## Hf$_4$PtN$_2$ (Cmcm, orthorhombic)
r2SCAN results
energy above the convex hull: 34 meV/atom
atomisation energy per atom: 7.31 eV per atom
DOS at the Fermi level: 0.43 per eV per atom
unrenormalised electronic heat capacity coefficient: 7.00 mJ/(mol K²)
volumetric mass density: 14.65 g/cm³
formation energy per atom including spin-orbit coupling: -1.489 eV per atom

## tetragonal DyPS₄ (#142)
r2SCAN results
constant-volume heat capacity (Cv, 50 K): 36.0 J/(mol K)
constant-volume heat capacity (Cv, 100 K): 74.4 J/(mol K)
constant-volume heat capacity (Cv, 200 K): 112.2 J/(mol K)
constant-volume heat capacity (Cv, 298 K): 128.4 J/(mol K)
constant-volume heat capacity (Cv, 600 K): 143.4 J/(mol K)
constant-volume heat capacity (Cv, 1000 K): 147.6 J/(mol K)

## MgTi$_2$O$_4$ (Fd$\bar{3}$m, cubic), uniaxial strain ∥ [001]: +2%, transverse dimensions constant
PBEsol+DMFT results
Sommerfeld parameter γ: 21.861 mJ/(mol K²)

## Zr$_4$Ru$_3$Cu (Pmmm, orthorhombic)
r2SCAN results
energy above the convex hull: 23 meV/atom
atomisation energy per atom: 6.25 eV per atom
DOS at the Fermi level: 0.49 per eV per atom
unrenormalised electronic heat capacity coefficient: 9.28 mJ/(mol K²)
volumetric mass density: 8.77 g/cm³

## La$_3$CoCu (P$\bar{1}$, triclinic)
r2SCAN results
energy above the convex hull: 65 meV/atom
atomisation energy per atom: 4.12 eV per atom
DOS at the Fermi level: 0.89 per eV per atom
unrenormalised electronic heat capacity coefficient: 10.55 mJ/(mol K²)
volumetric mass density: 6.58 g/cm³

## BaZrO3 (I4/mcm)
harmonic phonons in HSE06 (as a correction to r²SCAN's) results
upper-to-lower edge frequency ratio of the lowest phonon band gap (HSE06, 1 if no gap): 1.03
HSE06 zero-point energy: 52.3 meV/atom
vibrational entropy at 298 K (HSE06): 127.5 J/(mol K)
heat capacity at 298 K in the harmonic approximation (HSE06): 104.0 J/(mol K)
lab value: BaZrO3 (Pm-3m): heat capacity 102 J/(mol K) (296.08 K); BaZrO3 (cubic, Pm-3m): standard entropy 124.7 J/(mol K) (298 K)

## LuPdGa (Pnma, orthorhombic)
r2SCAN results
energy above the convex hull: 0.0 meV/atom
atomisation energy per atom: 4.67 eV per atom
DOS at the Fermi level: 0.50 per eV per atom
unrenormalised electronic heat capacity coefficient: 3.51 mJ/(mol K²)
volumetric mass density: 10.44 g/cm³

## CaTiZnGa (F$\bar{4}$3m, cubic), fixed CaScZnGa cell
PBEsol+DMFT results
Sommerfeld parameter γ: 24.428 mJ/(mol K²)

## Mg3Al4 (R-3m)
r2SCAN results
energy above the convex hull: 98 meV/atom
atomisation energy per atom: 2.70 eV per atom
DOS at the Fermi level: 0.34 per eV per atom
unrenormalised electronic heat capacity coefficient: 5.53 mJ/(mol K²)
volumetric mass density: 2.23 g/cm³

## LaScPd$_2$Ga$_2$, (10$\bar{1}$0)-oriented film, ca. 12 Å thick, outermost gallium exchanged for zinc
PBEsol+DMFT results
Sommerfeld parameter γ: 9.978 mJ/(mol K²)

## CoAs2O6 (P-31m)
r²SCAN+U results
constant-volume heat capacity (Cv, 50 K): 13.5 J/(mol K)
constant-volume heat capacity (Cv, 100 K): 47.7 J/(mol K)
constant-volume heat capacity (Cv, 200 K): 110.7 J/(mol K)
constant-volume heat capacity (Cv, 298 K): 153.0 J/(mol K)
constant-volume heat capacity (Cv, 600 K): 201.6 J/(mol K)
constant-volume heat capacity (Cv, 1000 K): 215.1 J/(mol K)

## ZrCoRuIn (F-43m)
r2SCAN results
energy above the convex hull: 66 meV/atom
atomisation energy per atom: 5.13 eV per atom
DOS at the Fermi level: 0.12 per eV per atom
unrenormalised electronic heat capacity coefficient: 1.12 mJ/(mol K²)
volumetric mass density: 9.39 g/cm³

## VTi2SiC4 (P3m1)
PBEsol+DMFT results
Sommerfeld parameter γ: 8.056 mJ/(mol K²)

## CrRh3As4 (Pm)
r2SCAN results
energy above the convex hull: 49 meV/atom
atomisation energy per atom: 4.37 eV per atom
DOS at the Fermi level: 0.40 per eV per atom
unrenormalised electronic heat capacity coefficient: 7.60 mJ/(mol K²)
volumetric mass density: 8.77 g/cm³

## In2SnBi (P4/mmm)
r²SCAN+rVV10 results
energy above the convex hull: 108 meV/atom
atomisation energy per atom: 2.74 eV per atom
DOS at the Fermi level: 0.47 per eV per atom
unrenormalised electronic heat capacity coefficient: 4.40 mJ/(mol K²)
volumetric mass density: 8.38 g/cm³
formation energy per atom including spin-orbit coupling: 0.088 eV per atom

## SbAsTe$_3$ (C2/m, monoclinic)
r²SCAN+rVV10 results
constant-volume heat capacity (Cv, 50 K): 69.0 J/(mol K)
constant-volume heat capacity (Cv, 100 K): 104.0 J/(mol K)
constant-volume heat capacity (Cv, 200 K): 119.0 J/(mol K)
constant-volume heat capacity (Cv, 298 K): 122.0 J/(mol K)
constant-volume heat capacity (Cv, 600 K): 124.0 J/(mol K)
constant-volume heat capacity (Cv, 1000 K): 124.5 J/(mol K)